Computed values

| crystal | space group | method | unit cell volume [Å³] | number of atoms in the cell |
|---|---|---|---|---|
| Na2MgSn | P63/mmc | PBEsol | 217.3 | 8 |